r2SCAN shifted to the HSE06 gap+SOC predicts that bismuth diselenide (#12) has a calculated onset above band gap of 0.14 eV, an onset of direct absorption at 10 per μm of 1.29 eV, a direct absorption at 589 nm of 44 per μm and an efficiency of an ideal solar cell 0.5 μm thick by direct absorption of 19.3 %. a dielectric-dependent hybrid+SOC gives Sr0.5Ca0.5TiO3/KTa0.5Sb0.5O3 on KTa0.5Sb0.5O3(001) a hole barrier from the first layer into the second of 0.760 eV, a calculated first layer's gap of 3.61 eV and a calculated second layer's gap of 5.05 eV. SevenNet-0 (machine-learned potential) predicts that PdInNiSn2 (#156) has a bulk modulus of 87 GPa. r²SCAN predicts that ScRh2Zn (P4/mmm) (remark: metallic, and in good metals electrons carry most of the heat) has a bulk over shear modulus of 2.47, a longitudinal sound speed of 5.39 km/s, a transverse sound speed of 2.77 km/s, a mean sound speed of 3.10 km/s, a Debye temperature of 376 K and a minimum lattice thermal conductivity of 1.0 W/(m K). r²SCAN predicts that Sr3LaV3O12 (#8) has an electron density of states mass of 5.1 m_e, an effective density of conduction states at 300 K of 2.9e+20 per cm³, a distance to the next conduction band of 0.03 eV, a hole mass of 7.4 m_e, a hole density of states mass of 7.6 m_e and an effective density of valence states at 300 K of 5.3e+20 per cm³. r²SCAN predicts that Zr2IrP (#11) has a states at the Fermi level per eV per atom of its element (Zr 4d) of 0.80, a states at the Fermi level per eV per atom of its element (Ir 5d) of 0.33 and a states at the Fermi level per eV per atom of its element (P 3p) of 0.14. r2SCAN+rVV10 predicts that Y5Mn2Te2 (#63) has a volume of 26 Å³ per atom. HSE06+SOC gives positive charge carriers (holes) in elpasolite-type (NH4)2NaGaF6 (remark: The holes are so heavy that they may hop rather than move in bands, which the calculation assumes) a Seebeck coefficient at 600 K (doping 1e+18 per cm³) of 898 μV/K, a Seebeck coefficient at 600 K (doping 1e+19 per cm³) of 699 μV/K, a Seebeck coefficient at 600 K (doping 1e+20 per cm³) of 501 μV/K and a Seebeck coefficient at 600 K (doping 1e+21 per cm³) of 303 μV/K.